Calculated properties

Au5Sn with Pd substituted for 10 of the 20 Au atoms and Ga for 2 of the 4 Sn atoms by r2SCAN → volume change on forming from the elements -5.50 %, heat of formation -0.263 eV/atom, energy above competing phases 0.081 eV/atom
Cu2Pd3Y [No. 191] by r2SCAN → energy above hull 126 meV/atom, cohesive energy 4.50 eV/atom, states at Fermi level 0.46 per eV per atom, unenhanced Sommerfeld coefficient 6.48 mJ/(mol K²), density 8.96 g/cm³
S3SeSnV [No. 156] by PBEsol+DMFT → electronic heat capacity coefficient γ 38.850 mJ/(mol K²)
TiNiPtAl [F-43m] by r2SCAN → energy above hull 7 meV/atom, cohesive energy 5.49 eV/atom, states at Fermi level 0.79 per eV per atom, unenhanced Sommerfeld coefficient 7.44 mJ/(mol K²), density 9.81 g/cm³, formation energy with spin-orbit coupling -0.835 eV/atom
Ta4WGeB2 [I4/mcm] by r2SCAN → energy above hull 0.0 meV/atom, cohesive energy 7.66 eV/atom, states at Fermi level 0.22 per eV per atom, unenhanced Sommerfeld coefficient 4.08 mJ/(mol K²), density 15 g/cm³, formation energy with spin-orbit coupling -0.665 eV/atom
F4MgV [No. 65] by r2SCAN+U → isochoric heat capacity (50 K) 14.4 J/(mol K), isochoric heat capacity (100 K) 49.8 J/(mol K), isochoric heat capacity (200 K) 100.2 J/(mol K), isochoric heat capacity (298 K) 123.0 J/(mol K), isochoric heat capacity (600 K) 142.2 J/(mol K), isochoric heat capacity (1000 K) 147.0 J/(mol K)
Sc3Sn [No. 194] by r2SCAN → energy above hull 0.0 meV/atom, cohesive energy 4.35 eV/atom, states at Fermi level 0.49 per eV per atom, unenhanced Sommerfeld coefficient 4.60 mJ/(mol K²), density 4.62 g/cm³, formation energy with spin-orbit coupling -0.509 eV/atom
NbGaAl [Cmcm] by r2SCAN → energy above hull 74 meV/atom, cohesive energy 4.66 eV/atom, states at Fermi level 0.32 per eV per atom, unenhanced Sommerfeld coefficient 2.28 mJ/(mol K²), density 6.47 g/cm³
Hf2S3Se3V [No. 156] by PBEsol+DMFT → electronic heat capacity coefficient γ 28.098 mJ/(mol K²)
CuPtRbSe3 [No. 11] by r2SCAN+rVV10 → energy above hull 45 meV/atom, cohesive energy 3.81 eV/atom, states at Fermi level 0.27 per eV per atom, unenhanced Sommerfeld coefficient 3.78 mJ/(mol K²), density 6.66 g/cm³, formation energy with spin-orbit coupling -0.609 eV/atom
Ag4AlMg [No. 38] by r2SCAN → energy above hull 23 meV/atom, cohesive energy 2.89 eV/atom, states at Fermi level 0.28 per eV per atom, unenhanced Sommerfeld coefficient 3.96 mJ/(mol K²), density 7.85 g/cm³
Li2FeF5 [C2/c] by r2SCAN+U → vibrational entropy (50 K) 9.6 J/(mol K), vibrational entropy (100 K) 39.2 J/(mol K), vibrational entropy (200 K) 110.4 J/(mol K), vibrational entropy (298 K) 170.4 J/(mol K), vibrational entropy (600 K) 296.0 J/(mol K), vibrational entropy (1000 K) 394.4 J/(mol K)
Au3Ba3Sr2 [No. 8] by r2SCAN → energy above hull 76 meV/atom, cohesive energy 3.06 eV/atom, states at Fermi level 0.76 per eV per atom, unenhanced Sommerfeld coefficient 14.32 mJ/(mol K²), density 5.40 g/cm³, formation energy with spin-orbit coupling -0.561 eV/atom
F9K5Th [No. 36] by r2SCAN → isochoric heat capacity (50 K) 104 J/(mol K), isochoric heat capacity (100 K) 218 J/(mol K), isochoric heat capacity (200 K) 314 J/(mol K), isochoric heat capacity (298 K) 344 J/(mol K), isochoric heat capacity (600 K) 366 J/(mol K), isochoric heat capacity (1000 K) 370 J/(mol K)
Ga2OTi6 [No. 225] by r2SCAN → isochoric heat capacity (50 K) 30.6 J/(mol K), isochoric heat capacity (100 K) 103.5 J/(mol K), isochoric heat capacity (200 K) 174.6 J/(mol K), isochoric heat capacity (298 K) 198.0 J/(mol K), isochoric heat capacity (600 K) 216.9 J/(mol K), isochoric heat capacity (1000 K) 221.4 J/(mol K)
FeGaNi6 [No. 123] by r2SCAN → energy above hull 1 meV/atom, cohesive energy 4.63 eV/atom, states at Fermi level 0.48 per eV per atom, unenhanced Sommerfeld coefficient 9.12 mJ/(mol K²), density 9.04 g/cm³
Ru2Ge [P63/mmc] by PBEsol+DMFT → electronic heat capacity coefficient γ 19.359 mJ/(mol K²)
a-Ge0.39Ba0.37Si0.24O1.63 by r2SCAN+rVV10 (remark: a learned potential made the glass) → vibrational entropy at 300 K 2.66 k_B per atom, zero-point energy 74.0 meV/atom
rutile F2Mg by PBEsol → lowest optical phonon at the zone centre (negative if imaginary) 83.36 cm⁻¹, mean linear thermal expansion coefficient at 300 K 9.653 10⁻⁶/K, thermal expansion coefficient across the c axis at 300 K 7.845 10⁻⁶/K, thermal expansion coefficient along the c axis at 300 K 13.27 10⁻⁶/K, mean Grüneisen parameter at 300 K 0.948, heat capacity at constant pressure at 300 K 61.23 J/(mol K); vs experiment: linear thermal expansion coefficient = 10.7 10⁻⁶/K (polycrystal, Irtran 1), linear thermal expansion coefficient = 8.9 10⁻⁶/K (in the basal plane), linear thermal expansion coefficient = 13.6 10⁻⁶/K (rutile, along c, 298 K), Grüneisen parameter = 1.02 (298 K), heat capacity = 63.77 J/(mol K) (tetragonal, single crystal)
N3Zr4 [No. 12] by r2SCAN → isochoric heat capacity (50 K) 17.5 J/(mol K), isochoric heat capacity (100 K) 60.2 J/(mol K), isochoric heat capacity (200 K) 114.8 J/(mol K), isochoric heat capacity (298 K) 140.7 J/(mol K), isochoric heat capacity (600 K) 164.5 J/(mol K), isochoric heat capacity (1000 K) 170.8 J/(mol K)
CaCuAs2 [Pnma] by r2SCAN → energy above hull 28 meV/atom, cohesive energy 3.61 eV/atom, states at Fermi level 0.50 per eV per atom, unenhanced Sommerfeld coefficient 4.72 mJ/(mol K²), density 5.28 g/cm³
ZrMoN2 [P63/mmc] by r2SCAN, harmonic → ratio of the lowest phonon gap's upper edge to its lower (1 if there is no gap) by r2SCAN 1.26, zero-point energy by r2SCAN 64.9 meV per atom, vibrational entropy at 298 K by r2SCAN 74.8 J/(mol K)
Ca2Ga4PdPt3 [No. 115] by r2SCAN → energy above hull 0.0 meV/atom, cohesive energy 4.59 eV/atom, states at Fermi level 0.48 per eV per atom, unenhanced Sommerfeld coefficient 11.2 mJ/(mol K²), density 9.35 g/cm³, formation energy with spin-orbit coupling -0.909 eV/atom
AlFeIrRh [No. 216] by r2SCAN → energy above hull 3 meV/atom, cohesive energy 5.89 eV/atom, states at Fermi level 0.53 per eV per atom, unenhanced Sommerfeld coefficient 5.00 mJ/(mol K²), density 11.67 g/cm³, formation energy with spin-orbit coupling -0.669 eV/atom
BiInSe2 [R3m] by r2SCAN+rVV10 → vibrational entropy (50 K) 42.4 J/(mol K), vibrational entropy (100 K) 94.4 J/(mol K), vibrational entropy (200 K) 158.0 J/(mol K), vibrational entropy (298 K) 196.8 J/(mol K), vibrational entropy (600 K) 266.0 J/(mol K), vibrational entropy (1000 K) 316.8 J/(mol K)
LaRu2GeP [I4mm], +1% biaxial strain in the (001) plane by PBEsol+DMFT → electronic heat capacity coefficient γ 4.875 mJ/(mol K²)
Ir3Mo [No. 221] by PET-OMAD-S (machine-learned potential) → mean linear thermal expansion coefficient at 300 K 7.421 10⁻⁶/K, mean Grüneisen parameter at 300 K 2.718, heat capacity at constant pressure at 300 K 97.00 J/(mol K), entropy at 298.15 K 135.84 J/(mol K)
FeO12P3TiZn [No. 161] by r2SCAN+U → vibrational entropy (50 K) 20 J/(mol K), vibrational entropy (100 K) 74 J/(mol K), vibrational entropy (200 K) 191 J/(mol K), vibrational entropy (298 K) 295 J/(mol K), vibrational entropy (600 K) 536 J/(mol K), vibrational entropy (1000 K) 745 J/(mol K)
Cr2MoN4V [No. 187] by PBEsol+DMFT → electronic heat capacity coefficient γ 15.160 mJ/(mol K²)
La5In [P-62m] by r2SCAN → energy above hull 54 meV/atom, cohesive energy 3.88 eV/atom, states at Fermi level 1.50 per eV per atom, unenhanced Sommerfeld coefficient 21.12 mJ/(mol K²), density 6.60 g/cm³
YbMnCoGe2 [I-4m2] by r2SCAN → energy above hull 24 meV/atom, cohesive energy 4.04 eV/atom, states at Fermi level 0.67 per eV per atom, unenhanced Sommerfeld coefficient 7.85 mJ/(mol K²), density 8.58 g/cm³, formation energy with spin-orbit coupling -0.497 eV/atom
La6Se8Y [No. 225] by r2SCAN+rVV10 → energy above hull 13 meV/atom, cohesive energy 5.69 eV/atom, states at Fermi level 0.45 per eV per atom, unenhanced Sommerfeld coefficient 15.9 mJ/(mol K²), density 5.85 g/cm³